DFT results

r2SCAN+rVV10 gives a (0 1 0)-oriented surface of TiAsTe (Immm, no. 71) a work function φ of 5.00 eV.
GGA-PBEsol predicts that a (1 0 0)-oriented surface of Ir3Zn (Imm2, no. 44) (6.8 Å film) has a work function φ of 4.84 eV.
HSE predicts that a (11-20)-oriented surface of YGaGe (P3m1, no. 156) (10.3 Å film) (remark: doubtful: the cell's symmetry or starting geometry may have kept it from a lower structure) has a work function φ of 4.10 eV.
vdW-DF2 predicts that a (10-10)-oriented surface of AuZn5 (P-62m, no. 189) (16.5 Å film) has a work function φ of 4.15 eV.
r²SCAN gives the (0001) surface of Ba5Ga5Sn (P-6m2) (ending in BaSn over Ba) a work function φ of 2.82 eV.
r²SCAN gives a (1 0 0)-oriented surface of antiperovskite Mn3SnN (Pm-3m, no. 221) (MnSn-terminated, with Mn2N beneath) a work function φ of 4.31 eV.
r²SCAN predicts that the (0001) surface of Mn3CrTe6 (P-31c) has a work function φ of 4.49 eV.
r²SCAN predicts that a (20-21)-oriented surface of ScSe (P63/mmc, no. 194) has a work function φ of 3.08 eV.
r²SCAN predicts that a (1 0 2)-oriented surface of La3CoZn (P21/m, no. 11) has a work function φ of 2.64 eV.
r²SCAN gives the (111) surface of Na2Mg3Pb2 (P42/mcm) a work function φ of 2.71 eV.
LDA predicts that a thin film exposing the (100) face of Ta5Ga3 (about 10 Å thick, with In for the outermost Ga) has a work function φ of 4.30 eV.
r²SCAN predicts that a (1 0 1)-oriented surface of FeGa4Al (I4/mcm, no. 140) (terminated by a half layer of Ga2Al, with Ga, Fe, Ga, Ga2Al and Ga beneath) has a work function φ of 4.37 eV.
r²SCAN gives the (111) surface of Ru2TiGe (Fm-3m) (ending in Ge over Ru) a work function φ of 5.39 eV.
r2SCAN+rVV10 predicts that a (10-10)-oriented surface of Ta2Cr3Si (P63/mmc, no. 194) (no spin) has a work function φ of 4.60 eV.
r²SCAN gives the (210) surface of NbMnAs (Pnma) a work function φ of 4.22 eV.
GGA-PBEsol predicts that the (100) surface of MoNi2Si2 (P4/mbm) (13.4 Å film) has a work function φ of 5.19 eV.
r²SCAN gives a (1 0 1)-oriented surface of NdMn2Si2 (I4/mmm, no. 139) (Mn-terminated, with Si beneath) a work function φ of 4.11 eV.
r²SCAN gives a (1 0 -1)-oriented surface of AgMnS2 (C2/m, no. 12) (S-terminated, with AgMn beneath) a work function φ of 5.16 eV.
HSE gives a (0 1 0)-oriented surface of ScCoTiSi2 (C2/m, no. 12) (7.7 Å film) a work function φ of 4.34 eV.
r²SCAN gives a (2 1 1)-oriented surface of β1-Ni3Si (no spin) a work function φ of 4.79 eV.
vdW-DF-cx gives a (1 1 0)-oriented surface of ScZr4Cu (P4/mmm, no. 123) (6.7 Å film) a work function φ of 2.99 eV.
GGA-PBEsol gives the (112) surface of Mo5Ge3 (I4/mcm) a work function φ of 4.23 eV.
r²SCAN predicts that a (1 0 0)-oriented surface of double perovskite NaBa2OsO6 (O-terminated, with 2 Ba beneath) has a work function φ of 3.38 eV.
r²SCAN predicts that a (10-10)-oriented surface of GdAgGe (P-62m, no. 189) (Ag-terminated, with Ge beneath) has a work function φ of 4.12 eV.